r²SCAN run on Hf2Co3Ir [No. 166] finished: absolute local spin moment on Hf including SOC = 0.17 Bohr magnetons, absolute local spin moment on Co including SOC = 1.64 Bohr magnetons, total spin magnetization with SOC = 4.03 μB per formula unit
r2SCAN+rVV10 run on K2PtCl6-type (NH4)2ReBr6 finished: absolute local spin moment on Re including SOC = 1.91 Bohr magnetons
r²SCAN run on Co4RhPt [No. 63] finished: absolute local spin moment on Co including SOC = 2.15 Bohr magnetons, absolute local spin moment on Rh including SOC = 0.87 Bohr magnetons, absolute local spin moment on Pt including SOC = 0.41 Bohr magnetons, total spin magnetization with SOC = 9.40 μB per formula unit
r2SCAN+U run on CsLiUBr6 [No. 163] finished: absolute local spin moment on U including SOC = 1.85 Bohr magnetons, total spin magnetization with SOC = 1.90 μB per formula unit
r²SCAN run on HfCo [Cmcm] finished: absolute local spin moment on Hf including SOC = 0.13 Bohr magnetons
r2SCAN+rVV10 run on Bi4VTe7 [P-3m1] finished: absolute local spin moment on V including SOC = 2.67 Bohr magnetons, total spin magnetization with SOC = 2.90 μB per formula unit
r²SCAN run on NiIr3Ga3 [No. 65] finished: absolute local spin moment on Ni including SOC = 0.58 Bohr magnetons, total spin magnetization with SOC = 0.80 μB per formula unit
r2SCAN+rVV10 run on CuSn(NH3)2(OH)6 [P-1] finished: absolute local spin moment on Cu including SOC = 0.67 Bohr magnetons
r2SCAN+rVV10 run on RbCaNpBr6 [No. 163] finished: absolute local spin moment on Np including SOC = 3.64 Bohr magnetons, total spin magnetization with SOC = 3.88 μB per formula unit
r²SCAN run on Bi2ReO6 [No. 41] finished: absolute local spin moment on Re including SOC = 0.16 Bohr magnetons, total spin magnetization with SOC = 0.42 μB per formula unit
r2SCAN+U run on CaCoTeO5 [No. 15] finished: absolute local spin moment on Co including SOC = 2.47 Bohr magnetons
r2SCAN+rVV10 run on RbFePuS3 [No. 11] finished: absolute local spin moment on Fe including SOC = 3.22 Bohr magnetons, absolute local spin moment on Pu including SOC = 4.39 Bohr magnetons, absolute local spin moment on S including SOC = 0.12 Bohr magnetons, total spin magnetization with SOC = 0.86 μB per formula unit